Calculations on Y4Cu3Ag [Pmmm] with r²SCAN yield an interband ε_2 at 3 eV of 6.1 and an interband ε_2 at 5 eV of 7.6.
With r2SCAN+rVV10, we obtain for ZnSnAs2 (zinc tin diarsenide) [R3m] an interband ε_2 at 0.5 eV of 2.6, an interband ε_2 at 0.75 eV of 2.5, an interband ε_2 at 1 eV of 3.4, an interband ε_2 at 1.25 eV of 5.9, an interband ε_2 at 1.5 eV of 7.7 and an interband ε_2 at 2 eV of 8.0.
With r²SCAN, we obtain for ScB12 [Fm-3m] an interband ε_2 at 0.5 eV of 6.7, an interband ε_2 at 0.75 eV of 7.0, an interband ε_2 at 1 eV of 5.3, an interband ε_2 at 1.25 eV of 2.2, an interband ε_2 at 1.5 eV of 1.1 and an interband ε_2 at 2 eV of 6.1.
With r²SCAN, we obtain for Pt5AgP2 [Immm] an interband ε_2 at 0.5 eV of 38, an interband ε_2 at 0.75 eV of 43, an interband ε_2 at 1 eV of 34, an interband ε_2 at 1.25 eV of 29, an interband ε_2 at 1.5 eV of 25 and an interband ε_2 at 2 eV of 19.
With r²SCAN, we obtain for BaNiSn2 [Cmmm] an interband ε_2 at 3 eV of 9.0 and an interband ε_2 at 5 eV of 6.7.
Calculations on YRh2Bi2 [Pmmn] with r²SCAN yield an interband ε_2 at 3 eV of 12 and an interband ε_2 at 5 eV of 10.
Calculations on Ca3Hg2 [P4/mbm] with r²SCAN yield an interband ε_2 at 0.5 eV of 72, an interband ε_2 at 0.75 eV of 38, an interband ε_2 at 1 eV of 26, an interband ε_2 at 1.25 eV of 22, an interband ε_2 at 1.5 eV of 18 and an interband ε_2 at 2 eV of 7.6.
Calculations on TaNb2Rh5 [Pbam] with r²SCAN yield an interband ε_2 at 0.5 eV of 77, an interband ε_2 at 0.75 eV of 63, an interband ε_2 at 1 eV of 43, an interband ε_2 at 1.25 eV of 42, an interband ε_2 at 1.5 eV of 38 and an interband ε_2 at 2 eV of 30.
Calculations on Y3MgIr2 [P4/mmm] with r²SCAN yield an interband ε_2 at 0.5 eV of 91, an interband ε_2 at 0.75 eV of 39, an interband ε_2 at 1 eV of 30, an interband ε_2 at 1.25 eV of 21, an interband ε_2 at 1.5 eV of 14 and an interband ε_2 at 2 eV of 9.6.
Calculations on Mg3IrCu2In3 [P-62m] with r²SCAN yield an interband ε_2 at 0.5 eV of 80, an interband ε_2 at 0.75 eV of 86, an interband ε_2 at 1 eV of 62, an interband ε_2 at 1.25 eV of 50, an interband ε_2 at 1.5 eV of 34 and an interband ε_2 at 2 eV of 23.
Calculations on Sr3Fe2ScO9 [P-3m1] with r2SCAN+U yield an interband ε_2 at 3 eV of 6.4 and an interband ε_2 at 5 eV of 1.1.
With r²SCAN, we obtain for Y2Ni6B [Fm-3m] an interband ε_2 at 3 eV of 14 and an interband ε_2 at 5 eV of 6.1.
With r²SCAN, we obtain for Ca5Mg2 [R-3m] an interband ε_2 at 3 eV of 3.2 and an interband ε_2 at 5 eV of 2.8.
Calculations on CaNiSi2 [Cmcm] with r²SCAN yield an interband ε_2 at 3 eV of 11 and an interband ε_2 at 5 eV of 7.7.
With r²SCAN, we obtain for CaCuAu4Zn2 [R-3m] an interband ε_2 at 0.5 eV of 45, an interband ε_2 at 0.75 eV of 69, an interband ε_2 at 1 eV of 44, an interband ε_2 at 1.25 eV of 28, an interband ε_2 at 1.5 eV of 22 and an interband ε_2 at 2 eV of 12.
Calculations on La2Pt4In3 [Cmce] with r²SCAN yield an interband ε_2 at 0.5 eV of 81, an interband ε_2 at 0.75 eV of 55, an interband ε_2 at 1 eV of 45, an interband ε_2 at 1.25 eV of 30, an interband ε_2 at 1.5 eV of 22 and an interband ε_2 at 2 eV of 15.